Computed values

* orthorhombic Pt5 Ru1 Ti2 (space group Pbam): DFT-r2SCAN field gradient Vzz (Ti) -0.35 ×10²¹ V/m², field gradient's asymmetry (Ti) 0.23, quadrupole coupling size (Ti) 2.08 MHz, highest NQR line (Ti) 0.442 MHz, field gradient Vzz (Ru) -3.89 ×10²¹ V/m²
* Sr2ZnPtO6 (space group P21/c): DFT-r2SCAN field gradient Vzz (Sr) -3.63 ×10²¹ V/m², field gradient's asymmetry (Sr) 0.82, quadrupole coupling size (Sr) 26.7 MHz, highest NQR line (Sr) 4.21 MHz, field gradient Vzz (Zn) 0.25 ×10²¹ V/m², field gradient's asymmetry (Zn) 0.39
* rhombohedral In1 Pb1 Rh3 S2 (space group R-3m): DFT-r2SCAN field gradient Vzz (Pb) -66.0 ×10²¹ V/m², field gradient's asymmetry (Pb) 0.00, field gradient Vzz (S) -4.39 ×10²¹ V/m², field gradient's asymmetry (S) 0.00, quadrupole coupling size (S) 7.37 MHz, highest NQR line (S) 3.69 MHz
* orthorhombic Mo1 Ta7 (space group Cmmm): DFT-r2SCAN field gradient Vzz (Mo) -0.62 ×10²¹ V/m², field gradient's asymmetry (Mo) 0.45, quadrupole coupling size (Mo) 0.331 MHz, highest NQR line (Mo) 0.096 MHz
* C12H9BrCl2N2O4 (space group P-1): r2SCAN+rVV10 field gradient Vzz (Br) 82.1 ×10²¹ V/m², field gradient's asymmetry (Br) 0.15, quadrupole coupling size (Br) 613 MHz, highest NQR line (Br) 308 MHz
* Y2ScSn2 (space group P4/mbm): DFT-r2SCAN field gradient Vzz (Sn) 14.8 ×10²¹ V/m², field gradient's asymmetry (Sn) 0.01
* monoclinic Cd1 I1 O4 Re1 (space group C2/m): DFT-r2SCAN field gradient Vzz (I) -37.5 ×10²¹ V/m², field gradient's asymmetry (I) 0.38, quadrupole coupling size (I) 625 MHz, highest NQR line (I) 182 MHz
* monoclinic Cr1 Se4 V1 (space group P2/m): r2SCAN+rVV10 field gradient Vzz (Cr) -3.65 ×10²¹ V/m², field gradient's asymmetry (Cr) 0.23, quadrupole coupling size (Cr) 13.2 MHz, highest NQR line (Cr) 6.67 MHz, field gradient Vzz (V) -3.26 ×10²¹ V/m², field gradient's asymmetry (V) 0.63
* tetragonal Hf1 Pd14 Zn1 (space group P4/mmm): DFT-r2SCAN field gradient Vzz (Hf) -3.84 ×10²¹ V/m², field gradient's asymmetry (Hf) 0.00, quadrupole coupling size (Hf) 313 MHz, highest NQR line (Hf) 67.1 MHz, field gradient Vzz (Zn) -0.26 ×10²¹ V/m², field gradient's asymmetry (Zn) 0.00
* La2Ni2Ag (space group P4/mbm): DFT-r2SCAN field gradient Vzz (La) -2.59 ×10²¹ V/m², field gradient's asymmetry (La) 0.28, quadrupole coupling size (La) 12.9 MHz, highest NQR line (La) 2.74 MHz, field gradient Vzz (Ni) 4.71 ×10²¹ V/m², field gradient's asymmetry (Ni) 0.18
* tetragonal O2 Sc2 Sn1 (space group I4/mmm): DFT-r2SCAN field gradient Vzz (O) 1.28 ×10²¹ V/m², field gradient's asymmetry (O) 0.00, quadrupole coupling size (O) 0.793 MHz, highest NQR line (O) 0.238 MHz
* monoclinic F12 Mo3 Rb2 Tl1 (space group C2/m): r2SCAN+U field gradient Vzz (Rb) -1.14 ×10²¹ V/m², field gradient's asymmetry (Rb) 1, quadrupole coupling size (Rb) 3.68 MHz, highest NQR line (Rb) 2.12 MHz, field gradient Vzz (Tl) -11.4 ×10²¹ V/m², field gradient's asymmetry (Tl) 0.24
* monoclinic Al3 Ga1 N4 (space group Pm): DFT-r2SCAN field gradient Vzz (Ga) 1.29 ×10²¹ V/m², field gradient's asymmetry (Ga) 0.27, quadrupole coupling size (Ga) 5.34 MHz, highest NQR line (Ga) 2.70 MHz
* orthorhombic Mg1 Pt1 Si1 (space group Pnma): DFT-r2SCAN field gradient Vzz (Mg) 0.96 ×10²¹ V/m², field gradient's asymmetry (Mg) 0.41, quadrupole coupling size (Mg) 4.62 MHz, highest NQR line (Mg) 1.34 MHz, field gradient Vzz (Si) -1.83 ×10²¹ V/m², field gradient's asymmetry (Si) 0.71
* tetragonal Ca1 Ni1 P2 V1 (space group I-4m2): DFT-r2SCAN field gradient Vzz (P) -4.00 ×10²¹ V/m², field gradient's asymmetry (P) 0.28
* IrAgZn6 (space group Pmm2): DFT-r2SCAN field gradient Vzz (Ag) -3.22 ×10²¹ V/m², field gradient's asymmetry (Ag) 0.50
* monoclinic Ge1 Hf4 Sb7 (space group Pm): DFT-r2SCAN field gradient Vzz (Ge) -17.4 ×10²¹ V/m², field gradient's asymmetry (Ge) 0.06, quadrupole coupling size (Ge) 82.4 MHz, highest NQR line (Ge) 13.7 MHz
* hexagonal Ag2 Sr1 Zn3 (space group P6/mmm): DFT-r2SCAN field gradient Vzz (Zn) 4.01 ×10²¹ V/m², field gradient's asymmetry (Zn) 0.68, quadrupole coupling size (Zn) 11.8 MHz, highest NQR line (Zn) 3.30 MHz
* tetragonal In2 Mo1 Ti5 (space group I4/mmm): DFT-r2SCAN field gradient Vzz (Mo) 9.48 ×10²¹ V/m², field gradient's asymmetry (Mo) 0.01, quadrupole coupling size (Mo) 5.04 MHz, highest NQR line (Mo) 1.51 MHz, field gradient Vzz (In) -8.16 ×10²¹ V/m², field gradient's asymmetry (In) 0.02
* tetragonal Ag1 Mg2 Sn1 (space group P4/mmm): DFT-r2SCAN field gradient Vzz (Sn) -4.49 ×10²¹ V/m², field gradient's asymmetry (Sn) 0.00
* monoclinic Cs2 Fe2 K4 O5 (space group C2/m): r2SCAN+U field gradient Vzz (Cs) 9.93 ×10²¹ V/m², field gradient's asymmetry (Cs) 0.71, quadrupole coupling size (Cs) 0.824 MHz, highest NQR line (Cs) 0.167 MHz, field gradient Vzz (Fe) 6.69 ×10²¹ V/m², field gradient's asymmetry (Fe) 0.97
* Ag6BiCl12 (space group R-3): r2SCAN+rVV10 field gradient Vzz (Ag) -2.99 ×10²¹ V/m², field gradient's asymmetry (Ag) 0.49, field gradient Vzz (Bi) 4.10 ×10²¹ V/m², field gradient's asymmetry (Bi) 0.00, quadrupole coupling size (Bi) 41.8 MHz, highest NQR line (Bi) 6.97 MHz
* tetragonal Ba1 Ca2 Mg1 Rh1 (space group P4/mmm): DFT-r2SCAN field gradient Vzz (Rh) -7.23 ×10²¹ V/m², field gradient's asymmetry (Rh) 0.00
* K3YAc2Se6 (space group C2/m): r2SCAN+rVV10 field gradient Vzz (Y) 2.50 ×10²¹ V/m², field gradient's asymmetry (Y) 0.33, field gradient Vzz (Ac) 9.89 ×10²¹ V/m², field gradient's asymmetry (Ac) 0.53